DFT results

Task: estimate the r2SCAN + SOC result for n-type carriers in monoclinic Ho₂O₂(SO₄) [C2/c, No. 15].
Answer: largest ratio of power factor to scattering time at 300 K 5.3 ×10¹⁰ W/(m K² s), largest ratio of power factor to scattering time at 600 K 14 ×10¹⁰ W/(m K² s) and largest ratio of power factor to scattering time at 900 K 20 ×10¹⁰ W/(m K² s)

Task: estimate the HSE06 + SOC result for holes in Sb2TeS2 [R3m].
Answer: largest ratio of power factor to scattering time at 300 K 25 ×10¹⁰ W/(m K² s), largest ratio of power factor to scattering time at 600 K 63 ×10¹⁰ W/(m K² s) and largest ratio of power factor to scattering time at 900 K 96 ×10¹⁰ W/(m K² s)

Task: estimate the r2SCAN + SOC result for n-type carriers in orthorhombic LaIrO₃ [Pnma, No. 62] (remark: The undoped crystal's own electrons and holes change the coefficient by 10 μV/K or more up to 10¹⁹ per cm³ at 900 K, and the second set's often at heavier doping and lower temperature too. Those values hang on the gap, and on giving electrons and holes the same relaxation time. r2SCAN usually makes a gap too narrow. HSE06 gives these bands a gap of 2.16 eV).
Answer: largest ratio of power factor to scattering time at 300 K 19 ×10¹⁰ W/(m K² s), largest ratio of power factor to scattering time at 600 K 51 ×10¹⁰ W/(m K² s) and largest ratio of power factor to scattering time at 900 K 76 ×10¹⁰ W/(m K² s)

Q: What does r2SCAN + SOC give for electrons in Cu2SnS3 [Cmc21] (remark: The undoped crystal's own electrons and holes change the coefficient by 10 μV/K or more up to 10¹⁸ per cm³ at 300 K, up to 10¹⁹ at 600 K and up to 10²⁰ at 900 K, and the second set's often at heavier doping and lower temperature too. Those values hang on the gap, and on giving electrons and holes the same relaxation time. r2SCAN usually makes a gap too narrow. HSE06 gives these bands a gap of 0.70 eV)?
A: The largest ratio of power factor to scattering time at 300 K is 4.0 ×10¹⁰ W/(m K² s), the largest ratio of power factor to scattering time at 600 K is 14 ×10¹⁰ W/(m K² s) and the largest ratio of power factor to scattering time at 900 K is 22 ×10¹⁰ W/(m K² s).